DFT results

When the yttrium–phosphorus complex (YHf–PSi) in zircon-type HfSiO4 is calculated with DFT-HSE06 (remark: some electrons of P_Si–Y_Hf(-4) may be the host's own; P_Si–Y_Hf(-4) may not be converged; shallow levels aren't counted), the minimum stable charge is -4 e.

We ran r2SCAN+rVV10 on AsTe3 (R-3m) and found that its unscreened Drude plasma energy is 10.63 eV, its lowest unscreened intraband plasma energy over electric-field directions is 10.36 eV, its ħω of the lowest plasmon is 5.81 eV, its −ε1/ε2 at 633 nm is 7.9, its solar absorptance at zero transmittance is 4 % and its daylight transmittance of a 10 nm film is 25 %.

When YbAgO2 (R-3m, #166) is calculated with DFT-r2SCAN, the conduction-band effective mass parallel to the ab plane is 9.4 m_0.

We ran r2SCAN+rVV10 on TlAlSe2 (C2/c, #15) and found that its energy above the convex hull is 0.0 meV per atom, its crystal binding energy relative to isolated atoms is 3.75 eV/atom, its ρ is 5.83 g/cm^3 and its SOC-corrected formation energy is -0.834 eV/atom.